DFT results

1. TaAlCu₄ (space group No. 216): HSE06 Poisson's ratio from the Hill-averaged bulk and shear moduli 0.363, polycrystalline longitudinal sound velocity 4.761 km/s, transverse sound velocity vt of the polycrystalline aggregate 2.207 km/s, Debye temperature ΘD from the average sound velocity 311.8 K
2. rock-salt lead(II) sulfide: PBEsol Poisson's ratio from the Hill-averaged bulk and shear moduli 0.271, polycrystalline longitudinal sound velocity 3.640 km/s, transverse sound velocity vt of the polycrystalline aggregate 2.040 km/s, Debye temperature ΘD from the average sound velocity 228.8 K [experiment: Poisson's ratio 0.27 (polycrystal, PECS sintered), longitudinal speed of sound 3460 m/s (NaCl type), transverse speed of sound 1910 m/s (NaCl type), Debye temperature 229 K (from elastic constants)]
3. Au₂SbTe (space group No. 38): PBEsol Poisson's ratio from the Hill-averaged bulk and shear moduli 0.351, polycrystalline longitudinal sound velocity 2.496 km/s, transverse sound velocity vt of the polycrystalline aggregate 1.197 km/s, Debye temperature ΘD from the average sound velocity 140.0 K
4. rock-salt lanthanum phosphide (space group No. 225): PBEsol Poisson's ratio from the Hill-averaged bulk and shear moduli 0.253, polycrystalline longitudinal sound velocity 5.128 km/s, transverse sound velocity vt of the polycrystalline aggregate 2.949 km/s, Debye temperature ΘD from the average sound velocity 326.3 K
5. HfNb (space group No. 11): PBEsol Poisson's ratio from the Hill-averaged bulk and shear moduli 0.369, polycrystalline longitudinal sound velocity 4.029 km/s, transverse sound velocity vt of the polycrystalline aggregate 1.835 km/s, Debye temperature ΘD from the average sound velocity 229.2 K
6. TaNiGa (space group F-43m): optB88-vdW Poisson's ratio from the Hill-averaged bulk and shear moduli 0.277, polycrystalline longitudinal sound velocity 5.123 km/s, transverse sound velocity vt of the polycrystalline aggregate 2.843 km/s, Debye temperature ΘD from the average sound velocity 376.4 K